Simulation summary

According to r²SCAN, CaIrAl4 [Pmma] has a mean Ca Bader volume of 14.1 Å^3, a mean Ir Bader volume of 41.7 Å^3 and a mean Al Bader volume of 14.0 Å^3.
At the r²SCAN + SOC level, BiIrTe [P213] (remark: The undoped crystal's own electrons and holes change the coefficient by 10 μV/K or more up to 10¹⁸ per cm³ at 600 K and up to 10¹⁹ at 900 K, and the second set's often at heavier doping and lower temperature too. Those values hang on the gap, and on giving electrons and holes the same relaxation time. r2SCAN usually makes a gap too narrow. HSE06 gives these bands a gap of 0.86 eV) shows a S_undoped(300 K) with DOS scattering of -43 μV/K, a S_undoped(600 K) with DOS scattering of 124 μV/K and a S_undoped(900 K) with DOS scattering of 97 μV/K.
At the r²SCAN level, Mo3Rh3Pd2 [Immm] shows a real part of the relative permittivity at 633 nm of -7.8 and an imaginary permittivity ε″ at 633 nm of 50.
At the r²SCAN level, YIr2Ge2 [I4/mmm, no. 139] shows a G-modulus of 86.5 GPa, an E-modulus of 221 GPa, a Poisson's ratio ν of 0.28, a ρ of 11.7 g/cc, an incompressibility K of 166 GPa and a universal anisotropy of 0.13.
According to r²SCAN, LaNiCuAl2 [P4/nmm] has an average volume per atom of 18.2 A^3/atom.
At the r²SCAN level, CaCdSiO4 [Pnma, no. 62] shows a conduction-band effective mass of 0.45 m_0.
At the r²SCAN+rVV10 level, CuGaO2(01-12) (R-3m)/Ga2O3(100) (C2/m), fit 2 shows a W_sep of 1.41 J/m², a minimum interfacial distance of 1.92 angstrom and an interface dipole of 0.336 eV.
According to r²SCAN, Tm3CuSiS7 [P6_3, no. 173] has a formation enthalpy of -1.74 eV per atom.
At the r²SCAN+U level, NiPuF6 [R-3] shows a formation enthalpy of -3.24 eV per atom.
According to r²SCAN, Pt2CuSn [Pmmn, no. 59] has a spectral width of the indefinite-permittivity range of 0.00 eV and a mean interband ε″ (800–2500 nm) of 13.
At the r²SCAN level, Zr2PtGa2 [P4/mbm, no. 127] shows an elastic constant C11 of 222 GPa, an elastic constant C12 of 160 GPa, an elastic constant C13 of 93.2 GPa, an elastic constant C33 of 231 GPa, an elastic constant C44 of 107 GPa and an elastic constant C66 of 97.6 GPa.
According to r²SCAN, ScHfN2(110) [P4/mmm, no. 123] has a work function Φ of 1.94 eV.